Calculated properties

| compound | symmetry | system | functional | result |
|---|---|---|---|---|
| Ca-Zn-Ga compound CaZnGa | P-6m2, hexagonal | wavelength: 633, thickness: 10 | GGA-PBEsol | least plasma energy over polarisations 4.19 eV; reflectance at 633 nm 69 %; plasmonic quality −ε1/ε2 at 633 nm 0.74; lightness L* 82; redness a* 2; yellowness b* 15 |
| BaSrNb2O6 (barium strontium niobium oxide) | Fm-3m, cubic | wavelength: 633, thickness: 10 | GGA-PBEsol | least plasma energy over polarisations 4.82 eV; width of the clear window above the lowest plasmon 0.41 eV; reflectance at 633 nm 70 %; plasmonic quality −ε1/ε2 at 633 nm 2.72; lightness L* 44; redness a* 66 |
| Ba-Pt-Al compound BaPt2Al2 | I4/mmm, tetragonal | wavelength: 633, thickness: 10 | GGA-PBEsol | least plasma energy over polarisations 3.95 eV; ratio of the second-greatest to the greatest of the three principal plasma energies 1; reflectance at 633 nm 71 %; plasmonic quality −ε1/ε2 at 633 nm 1.05; lightness L* 84; redness a* -1 |
| Y-Zn-Al compound Y2Zn2Al | Immm, orthorhombic | wavelength: 300, thickness: 10 | GGA-PBE | least plasma energy over polarisations 2.94 eV; reflectance at 300 nm 49 %; plasmonic quality −ε1/ε2 at 300 nm 0.27; lightness L* 78; redness a* 2; yellowness b* 10 |
| ScZrRh5P2 | P4/mmm | wavelength: 450, thickness: 10 | GGA-PBEsol | least plasma energy over polarisations 2.96 eV; reflectance at 450 nm 56 %; plasmonic quality −ε1/ε2 at 450 nm 0.14; lightness L* 80; redness a* 0.00; yellowness b* 1 |
| C8Cd3Si8 | P3m1, trigonal | wavelength: 633, thickness: 10 | r²SCAN | least plasma energy over polarisations 0.00 eV; ratio of the second-greatest to the greatest of the three principal plasma energies 1; reflectance at 633 nm 65 %; plasmonic quality −ε1/ε2 at 633 nm 0.86; lightness L* 82; redness a* -10 |
| PtAlSi | F-43m | - | r²SCAN | least plasma energy over polarisations 7.26 eV; share of sunlight that a flat surface absorbs 31 %; plasmonic quality −ε1/ε2 at 633 nm 2.46; reflectance at 633 nm 77 %; transmittance of daylight through a film 10 nm thick 75 % |
| AcSTe | I4/mmm, tetragonal | - | r²SCAN | least plasma energy over polarisations 1.24 eV; share of sunlight that a flat surface absorbs 43 %; transmittance of daylight through a film 200 nm thick 17 %; ratio of the second-greatest to the greatest of the three principal plasma energies 1 |
| BrC2ILu2 | Cm, monoclinic | - | r²SCAN+rVV10 | least plasma energy over polarisations 0.52 eV; share of sunlight that a flat surface absorbs 58 %; plasmonic quality −ε1/ε2 at 633 nm 0.00; reflectance at 633 nm 34 % |
| Hf4N5 (hafnium nitride) | I4/m, tetragonal | wavelength: 633, thickness: 10 | GGA-PBE | least plasma energy over polarisations 3.56 eV; width of the clear window above the lowest plasmon 0.42 eV; reflectance at 633 nm 22 %; plasmonic quality −ε1/ε2 at 633 nm 0.00; lightness L* 60; redness a* -7 |
| Mg-Zn-Ga compound MgZnGa | P4/nmm, tetragonal | wavelength: 633, thickness: 10 | GGA-PBEsol | least plasma energy over polarisations 4.89 eV; reflectance at 633 nm 68 %; plasmonic quality −ε1/ε2 at 633 nm 0.04; lightness L* 88; redness a* -1; yellowness b* -6 |
| Br2F2Nb | I4/mmm, tetragonal | - | r²SCAN | least plasma energy over polarisations 0.30 eV; share of sunlight that a flat surface absorbs 81 %; plasmonic quality −ε1/ε2 at 633 nm 0.00; reflectance at 633 nm 20 %; transmittance of daylight through a film 10 nm thick 78 % |